crystal & space group & system & method & ρph(77 K) from Ziman's formula (r2SCAN, with any SOC correction) [μΩ cm] \\
\hline
Ta3Ru2 & R-3m, No. 166 & spin-orbit: if heavy & the Boltzmann equation for a metal (r2SCAN, scaled by Ziman's formula, with PBEsol's spin-orbit correction) & 20.74 \\